Simulation summary

MgPdAgGe (space group F-43m); DFT (r2SCAN); volume-specific absorption cross-section σ<sub>abs</sub>/V of a small sphere in H₂O (400–700 nm): 15 μm²/μm³; volume-specific absorption cross-section σ<sub>abs</sub>/V of a small sphere in H₂O (700–1350 nm): 9.4 μm²/μm³
Al<sub>3</sub>P<sub>2</sub>N (space group I-4m2); DFT-PBEsol (remark: doubtful); static dielectric constant κ: 12.8
Ba<sub>2</sub>LaTaO<sub>6</sub> (space group P2<sub>1</sub>/c), vacancy on the O sublattice (V<sub>O</sub>), 4e site (0.2, 0.0, 0.27); r2SCAN with HSE06 band edges (remark: further charges may be stable); 300 K emission peak width (FWHM) for capture of a VBM hole by the +1 charge state: 0.59 eV
Sr<sub>6</sub>IrCu (space group C2/m); r2SCAN+rVV10; exfoliation energy (E<sub>exf</sub>): 41.0 meV/Å^2; exfoliation energy per atom: 269 meV/atom; N(E<sub>F</sub>) of the monolayer: 0.48 per eV per atom; work function W of the 2D sheet: 2.32 eV; monolayer thickness between outermost atomic centers: 3.95 Å
Ca<sub>3</sub>LaNP<sub>2</sub> (space group Immm); DFT (r2SCAN); cell volume per atom: 24.0 Å³/atom
IrSb<sub>3</sub> (space group Im-3), electron carriers; r2SCAN+SOC (remark: The undoped crystal's own electrons and holes change the coefficient by 10 μV/K or more up to 10¹⁸ per cm³ at 600 K and up to 10¹⁹ at 900 K, and the second set's often at heavier doping and lower temperature too. Those values, of which some even have their sign reversed, hang on the gap, and on giving electrons and holes the same relaxation time. HSE06 gives these bands a gap of 0.70 eV); peak thermoelectric power factor per relaxation time at 300 K: 12 ×10¹⁰ W/(m K² s); peak thermoelectric power factor per relaxation time at 600 K: 29 ×10¹⁰ W/(m K² s); peak thermoelectric power factor per relaxation time at 900 K: 48 ×10¹⁰ W/(m K² s)
CuCoTiS<sub>4</sub> (space group Imma); DFT (r2SCAN); perceptual lightness L*: 71; a* coordinate in CIELAB color space: -3; yellowness (b*): 5; C*<sub>ab</sub>: 5
CaSiO<sub>3</sub> (space group P2<sub>1</sub>/m); DFT (r2SCAN); optical dielectric constant: 2.75; vibrational part of the static dielectric constant: 5.12; refractive index: 1.66; birefringence magnitude: 0.012; electronic zero-frequency reflectivity R(0): 0.061; electronic polarisability: 5.76 Å³ per formula unit [lab value: CaSiO3 (wollastonite, P-1): refractive index = 1.627 (at 589 nm, mean over optical directions); CaSiO3 (wollastonite, triclinic, P-1): size of the birefringence = 0.014 (at 589 nm, natural mineral)]
MgRh2Sn4 (space group R-3m); DFT (r2SCAN); plasma frequency ω<sub>p</sub>: 5.25 eV; root mean square (RMS) electron velocity on the Fermi surface: 7.51 ×10⁵ m/s; product of resistivity and mean free path: 13.9 ×10⁻¹⁶ Ω m²; smallest principal plasma frequency: 3.03 eV; largest intraband plasma frequency: 6.07 eV; resistivity–mean free path product along the best axis: 10.6 ×10⁻¹⁶ Ω m²
non-crystalline Si<sub>0.88</sub>H<sub>0.12</sub> (2.144 g/cc); r2SCAN+rVV10 (remark: a learned potential made the glass); p: 0.5 GPa
KLi<sub>2</sub>Cu<sub>3</sub>As<sub>2</sub> (space group R-3m); r2SCAN shifted to the HSE06 gap; ordinary index n<sub>o</sub> at 589 nm (E ⊥ c): 3.56; refractive index n in the crystallographic c direction at λ = 589 nm: 3.89
ordered LaTe<sub>2</sub>Se<sub>0.5</sub>S<sub>0.5</sub> (space group Amm2), T/K = 600; r2SCAN+rVV10; median speed of the phonons responsible for heat conduction along the hardest heat-flow direction: 1.5 km/s; median heat-carrier lifetime in the least thermally conductive direction: 19 ps